First-principles data

HSEsol+SOC predicts that rhombohedral CaPt4In2Sn (space group R-3m, rhombohedral) (in the unit cell of CaAu4In2Sn) (remark: doubtful: it relaxed to a cell whose proportions differ from the given one's by over 8%) has a computed band gap of 0.0 eV.
evGW0 gives tetragonal CsAl3Sb2Te2 (space group I-4m2, tetragonal) a computed band gap of 2.4 eV.
r2SCAN predicts that monoclinic InIrO4 (space group P21/c, monoclinic) has a computed band gap of 0.0 eV.
r2SCAN predicts that TaVO5 (space group Pnma) has a computed band gap of 2.5 eV.
HSE06 gives tetragonal Al4CN2O (space group I-42m, tetragonal) a computed band gap of 3.0 eV.
r2SCAN gives Y2O2(SO4) (space group I-42m) a computed band gap of 5.9 eV.
HSE06 gives Sc2WN4 (space group Fd-3m) a computed band gap of 2.0 eV.
PBEsol+DMFT gives tetragonal Ti5Co4Cu (space group P4/mmm, tetragonal) a computed band gap of 0.0 eV.
HSE06 predicts that CsAg3Se2 (space group P-3m1) has a computed band gap of 2.6 eV.
HSE06 predicts that Hg2Zn3SeS3Te (space group Pm) has a computed band gap of 0.6 eV.
HSE06 gives cubic In3Si23 (space group Pm-3n, cubic) a computed band gap of 0.0 eV.
HSE06 gives orthorhombic MgCd2S3 (space group Cmc21, orthorhombic) a computed band gap of 2.9 eV.
HSE06 predicts that trigonal Ba12La8Ti7SnNb8O60 (space group P3m1, trigonal) has a computed band gap of 4.1 eV.
M11-L gives BaTiAs2O8 (space group P-3) a computed band gap of 3.1 eV.
HSE06 predicts that BaTaVO6 (space group P3) has a computed band gap of 4.1 eV.
WC predicts that trigonal Nb2W4Mo3 (space group P-3m1, trigonal) has a computed band gap of 0.0 eV.